Formula	Symmetry	Theory	Remark	Electronic thermal conductivity from the Wiedemann–Franz law at 300 K [W/(m·K)]	K/μ	P-wave velocity VP [km/s]	Shear wave velocity [km/s]	vm [km/s]	ΘD [K]	Minimum lattice thermal conductivity [W/(m·K)]
MgHfZrPd	P4mm, No. 99	r2SCAN	metallic, and in good metals electrons carry most of the heat	40	2.01	4.32	2.36	2.63	289	0.68